Formula & Symmetry & Case & Functional & Interstitial neon binding energy [eV] & Partial atomic volume of a single added Ne atom [Å³] & net cell magnetic moment change ΔM for one added Ne atom [Bohr magnetons] \\
\hline
Cu₂ZrSn & P6₃/mmc, #194 & neon interstitial & r²SCAN & -4.28 & 13.4 & 0.00 \\